DFT results

Sr2AgAl3 (space group Cm) by r2SCAN meta-GGA -> reflectance at 450 nm 56 %, reflectance at 550 nm 58 %, reflectance at 633 nm 56 %, reflectance at 650 nm 54 %
orthorhombic La₂Mg₄PdAg (space group Amm2) by r2SCAN meta-GGA -> reflectance at 450 nm 64 %, reflectance at 550 nm 65 %, reflectance at 633 nm 66 %, reflectance at 650 nm 66 %
orthorhombic Sc₅Zr₃ (space group Cmmm) by r2SCAN meta-GGA -> reflectance at 450 nm 51 %, reflectance at 550 nm 52 %, reflectance at 633 nm 55 %, reflectance at 650 nm 56 %
Sn3Sb2Se6 (space group P-3) by r2SCAN+rVV10 -> reflectance at 450 nm 45 %, reflectance at 550 nm 42 %, reflectance at 633 nm 44 %, reflectance at 650 nm 44 %
Mg5PtZn4 (space group P4/mmm) by r2SCAN meta-GGA -> reflectance at 450 nm 82 %, reflectance at 550 nm 81 %, reflectance at 633 nm 87 %, reflectance at 650 nm 87 %
orthorhombic Ca₄Cu₃Ga (space group Pmm2) by r2SCAN meta-GGA -> reflectance at 450 nm 55 %, reflectance at 550 nm 66 %, reflectance at 633 nm 68 %, reflectance at 650 nm 69 %
cubic YScIrAg (space group F-43m) by r2SCAN meta-GGA -> reflectance at 450 nm 37 %, reflectance at 550 nm 45 %, reflectance at 633 nm 47 %, reflectance at 650 nm 47 %
orthorhombic HfAgIn (space group Pmmn) by r2SCAN meta-GGA -> reflectance at 450 nm 47 %, reflectance at 550 nm 51 %, reflectance at 633 nm 48 %, reflectance at 650 nm 48 %
orthorhombic Ni₅GaP₂ (space group Immm) by r2SCAN meta-GGA -> reflectance at 450 nm 44 %, reflectance at 550 nm 53 %, reflectance at 633 nm 60 %, reflectance at 650 nm 61 %
tetragonal Nb₄CoSi (space group P4/mcc) by r2SCAN meta-GGA -> reflectance at 450 nm 56 %, reflectance at 550 nm 59 %, reflectance at 633 nm 59 %, reflectance at 650 nm 59 %
tetragonal Pd₄Pt₄Zn (space group I4/mmm) by r2SCAN meta-GGA -> reflectance at 450 nm 63 %, reflectance at 550 nm 69 %, reflectance at 633 nm 72 %, reflectance at 650 nm 72 %
orthorhombic Sr₂CaGa₄ (space group Immm) by r2SCAN meta-GGA -> reflectance at 450 nm 41 %, reflectance at 550 nm 48 %, reflectance at 633 nm 53 %, reflectance at 650 nm 53 %
orthorhombic YBi₂SbO₈ (space group Cmmm) by r2SCAN meta-GGA -> reflectance at 450 nm 18 %, reflectance at 550 nm 17 %, reflectance at 633 nm 13 %, reflectance at 650 nm 12 %
Nd6Pd13Zn4 (space group Im-3m) by r2SCAN meta-GGA -> reflectance at 450 nm 50 %, reflectance at 550 nm 49 %, reflectance at 633 nm 56 %, reflectance at 650 nm 58 %
HoFeSi (space group P4/nmm) by r2SCAN meta-GGA -> reflectance at 450 nm 40 %, reflectance at 550 nm 41 %, reflectance at 633 nm 48 %, reflectance at 650 nm 49 %
tetragonal La₂SbO₂ (space group I4/mmm) by r2SCAN meta-GGA -> reflectance at 450 nm 18 %, reflectance at 550 nm 9 %, reflectance at 633 nm 37 %, reflectance at 650 nm 46 %
monoclinic Cu₂In₂Sn (space group C2/c) by r2SCAN meta-GGA -> reflectance at 450 nm 76 %, reflectance at 550 nm 79 %, reflectance at 633 nm 79 %, reflectance at 650 nm 78 %
rhombohedral Y₃Ir₇Ga₂ (space group R-3m) by r2SCAN meta-GGA -> reflectance at 450 nm 60 %, reflectance at 550 nm 62 %, reflectance at 633 nm 64 %, reflectance at 650 nm 64 %
orthorhombic AcPt₂Pb (space group Pmma) by r2SCAN meta-GGA -> reflectance at 450 nm 48 %, reflectance at 550 nm 52 %, reflectance at 633 nm 59 %, reflectance at 650 nm 59 %
orthorhombic CaLaSi₃ (space group Cmcm) by r2SCAN meta-GGA -> reflectance at 450 nm 39 %, reflectance at 550 nm 38 %, reflectance at 633 nm 46 %, reflectance at 650 nm 47 %
orthorhombic Mg₃Ag₃Zn₂ (space group Immm) by r2SCAN meta-GGA -> reflectance at 450 nm 76 %, reflectance at 550 nm 76 %, reflectance at 633 nm 75 %, reflectance at 650 nm 75 %
orthorhombic FePtAl (space group Cmcm) by r2SCAN meta-GGA -> reflectance at 450 nm 47 %, reflectance at 550 nm 55 %, reflectance at 633 nm 61 %, reflectance at 650 nm 62 %
Ba4Au3Ge (space group Pmm2) by r2SCAN meta-GGA -> reflectance at 450 nm 34 %, reflectance at 550 nm 40 %, reflectance at 633 nm 46 %, reflectance at 650 nm 46 %
monoclinic La₃CoIn (space group C2/m) by r2SCAN meta-GGA -> reflectance at 450 nm 57 %, reflectance at 550 nm 58 %, reflectance at 633 nm 58 %, reflectance at 650 nm 58 %
rhombohedral HfMn₂ (space group R-3m) by r2SCAN meta-GGA -> reflectance at 450 nm 53 %, reflectance at 550 nm 54 %, reflectance at 633 nm 55 %, reflectance at 650 nm 55 %
La2CCl (space group R-3m) by r2SCAN meta-GGA -> reflectance at 450 nm 21 %, reflectance at 550 nm 19 %, reflectance at 633 nm 24 %, reflectance at 650 nm 24 %
monoclinic La₄IrPt₂ (space group C2/m) by r2SCAN meta-GGA -> reflectance at 450 nm 41 %, reflectance at 550 nm 41 %, reflectance at 633 nm 51 %, reflectance at 650 nm 50 %
SrAlSi (space group P63/mmc) by r2SCAN meta-GGA -> reflectance at 450 nm 41 %, reflectance at 550 nm 38 %, reflectance at 633 nm 29 %, reflectance at 650 nm 27 %
Pd2AuGa (space group P4/mmm) by r2SCAN meta-GGA -> reflectance at 450 nm 51 %, reflectance at 550 nm 57 %, reflectance at 633 nm 62 %, reflectance at 650 nm 64 %
hexagonal Ti₆RhSn₂ (space group P-62m) by r2SCAN meta-GGA -> reflectance at 450 nm 48 %, reflectance at 550 nm 50 %, reflectance at 633 nm 54 %, reflectance at 650 nm 54 %
rhombohedral SrIr₁₂B₆ (space group R-3m) by r2SCAN meta-GGA -> reflectance at 450 nm 55 %, reflectance at 550 nm 56 %, reflectance at 633 nm 57 %, reflectance at 650 nm 58 %
monoclinic Ca₃CuGa₃ (space group C2/m) by r2SCAN meta-GGA -> reflectance at 450 nm 52 %, reflectance at 550 nm 59 %, reflectance at 633 nm 61 %, reflectance at 650 nm 62 %